[PET-MAD-S 1.6 (machine-learned potential)] Pt2Te2SeS (Pm): unit cell volume = 140.8 Å³, number of formula units Z = 1
[DFT-r2SCAN] L10 PdHg: unit cell volume = 35.31 Å³, number of atoms in the cell = 2
[SevenNet-l3i5 (machine-learned potential)] KNaZn2F6 (Fm-3m): cell volume V = 548.5 Å³, number of atoms in the cell = 40
[PET-MAD-S 1.6 (machine-learned potential)] CrN (P-6m2): volume of the unit cell = 16.19 Å³, number of atoms in the cell = 2
[DFT-PBEsol] In2SnGeS4 (P2/m): cell volume = 172.5 Å³, number of formula units Z = 1
[DFT-PBE] rock-salt RbCl (Fm-3m): unit cell volume = 300.2 Å³, number of formula units Z = 4, volume per atom = 37.52 Å³
[MACE-MPA-0 (machine-learned potential)] Hf2PtNiSn2 (R3m): volume of the unit cell (hexagonal axes, Z = 3) = 365.2 Å³, volume per atom = 20.29 Å³
[DFT-r2SCAN] TaIr2Zn (I4/mmm): conventional cell volume = 118.6 Å³, number of atoms in the cell = 8
[r²SCAN+D4] CdSbO2Cl (P2_1/m): unit cell volume (Z = 2) = 178.7 Å³, volume per atom = 17.87 Å³
[DFT-r2SCAN] ZrF4 (P-1): unit cell volume = 124.1 Å³, number of atoms in the cell = 10, volume per atom = 12.41 Å³
[DFT-PBE] MgZn3O4 (P3m1): cell volume V = 98.35 Å³, number of formula units Z = 1
[r²SCAN+rVV10] Cr3S4-type Co3Se4: cell volume (Z = 2) = 232.0 Å³
[vdW-DF2] In2PbBr6 (R3): conventional cell volume (hexagonal axes, Z = 3) = 1066 Å³
[DFT-r2SCAN] NdAg3As (P4/nmm): unit cell volume (10 atoms) = 209.1 Å³, volume per atom = 20.91 Å³
[EAM (force field)] Ti2WNi (Immm): unit cell volume (8 atoms) = 126.2 Å³
[DFT (LDA)] α-PbO2-type TiO2: cell volume V = 119.3 Å³, number of atoms in the cell = 12